r²SCAN gives MgMnN2 (space group R-3m) a first moment of the normalized magnesium partial phonon density of states of 338 cm^-1, a first moment of the normalized manganese partial phonon density of states of 285 cm^-1 and a first moment of the normalized nitrogen partial phonon density of states of 542 cm^-1. r²SCAN gives caesium chromate (Cs₂CrO₄) (space group Pnma) a first moment of the normalized cesium partial phonon density of states of 62 cm^-1, a first moment of the normalized chromium partial phonon density of states of 442 cm^-1 and a first moment of the normalized oxygen partial phonon density of states of 403 cm^-1. r2SCAN+U predicts that CaFe3O(PO4)3 (space group P21/m) has a first moment of the normalized calcium partial phonon density of states of 191 cm^-1, a first moment of the normalized iron partial phonon density of states of 253 cm^-1, a first moment of the normalized phosphorus partial phonon density of states of 643 cm^-1 and a first moment of the normalized oxygen partial phonon density of states of 504 cm^-1. r2SCAN+U predicts that FeSb₂O₆ (space group P4₂/mnm) has a DOS-weighted average phonon frequency ω_av of 390 cm^-1, a Debye temperature from the first moment of the phonon density of states of 748 K, a width of the widest forbidden frequency range between phonon bands of 36 cm^-1, a zero-point energy of 72.5 meV per atom and a specific heat c_v at 298 K of 0.417 J/(g K). r2SCAN+U gives CaMo₂O₄ (calcium molybdenum oxide) (space group Fd-3m) a first moment of the normalized calcium partial phonon density of states of 234 cm^-1, a first moment of the normalized molybdenum partial phonon density of states of 213 cm^-1 and a first moment of the normalized oxygen partial phonon density of states of 431 cm^-1. r²SCAN predicts that NaAg₃O₂ (sodium silver oxide) (space group Ibam) has a first moment of the normalized sodium partial phonon density of states of 223 cm^-1, a first moment of the normalized silver partial phonon density of states of 105 cm^-1 and a first moment of the normalized oxygen partial phonon density of states of 399 cm^-1. r²SCAN gives FrOs₂O₆ (francium osmium oxide) (space group Fd-3m) a DOS-weighted average phonon frequency ω_av of 328 cm^-1, a Debye temperature from the first moment of the phonon density of states of 630 K, a width of the widest forbidden frequency range between phonon bands of 30 cm^-1, a zero-point energy of 61.1 meV per atom and a specific heat c_v at 298 K of 0.252 J/(g K). r²SCAN gives Ba₂CdB₆O₁₂ (space group R-3) a first moment of the normalized barium partial phonon density of states of 97 cm^-1, a first moment of the normalized cadmium partial phonon density of states of 127 cm^-1, a first moment of the normalized boron partial phonon density of states of 907 cm^-1 and a first moment of the normalized oxygen partial phonon density of states of 515 cm^-1. r²SCAN gives Sr2Fe2OS2F2 (space group I4/mmm) a first moment of the normalized strontium partial phonon density of states of 132 cm^-1, a first moment of the normalized iron partial phonon density of states of 158 cm^-1, a first moment of the normalized oxygen partial phonon density of states of 363 cm^-1, a first moment of the normalized sulfur partial phonon density of states of 210 cm^-1 and a first moment of the normalized fluorine partial phonon density of states of 265 cm^-1. r2SCAN+rVV10 predicts that C₄H₂N₃O₄Rb (space group P2₁/c) has a first moment of the normalized rubidium partial phonon density of states of 77 cm^-1, a first moment of the normalized carbon partial phonon density of states of 948 cm^-1, a first moment of the normalized oxygen partial phonon density of states of 497 cm^-1, a first moment of the normalized nitrogen partial phonon density of states of 746 cm^-1 and a first moment of the normalized hydrogen partial phonon density of states of 1637 cm^-1. r2SCAN+rVV10 gives Rb₂PdSe₂ (rubidium palladium selenide) (space group Immm) a first moment of the normalized rubidium partial phonon density of states of 77 cm^-1, a first moment of the normalized palladium partial phonon density of states of 144 cm^-1 and a first moment of the normalized selenium partial phonon density of states of 137 cm^-1. r²SCAN gives BaCaF₂ (barium calcium fluoride) (space group R-3m) a DOS-weighted average phonon frequency ω_av of 169 cm^-1, a Debye temperature from the first moment of the phonon density of states of 325 K, a width of the widest forbidden frequency range between phonon bands of 12 cm^-1, a zero-point energy of 31.5 meV per atom and a specific heat c_v at 298 K of 0.434 J/(g K). r²SCAN predicts that MgIrF₆ (magnesium iridium fluoride) (space group R-3) has a first moment of the normalized magnesium partial phonon density of states of 325 cm^-1, a first moment of the normalized iridium partial phonon density of states of 196 cm^-1 and a first moment of the normalized fluorine partial phonon density of states of 317 cm^-1. r²SCAN predicts that Na₄B₂O₅ (space group C2/c) has a first moment of the normalized sodium partial phonon density of states of 203 cm^-1, a first moment of the normalized boron partial phonon density of states of 896 cm^-1 and a first moment of the normalized oxygen partial phonon density of states of 468 cm^-1. r2SCAN+rVV10 gives CuAlCOCl₄ (space group P-1) a first moment of the normalized copper partial phonon density of states of 127 cm^-1, a first moment of the normalized aluminum partial phonon density of states of 362 cm^-1, a first moment of the normalized carbon partial phonon density of states of 666 cm^-1, a first moment of the normalized oxygen partial phonon density of states of 448 cm^-1 and a first moment of the normalized chlorine partial phonon density of states of 177 cm^-1. r²SCAN gives Ca₃SF₃ (space group R-3) a first moment of the normalized calcium partial phonon density of states of 198 cm^-1, a first moment of the normalized sulfur partial phonon density of states of 231 cm^-1 and a first moment of the normalized fluorine partial phonon density of states of 245 cm^-1.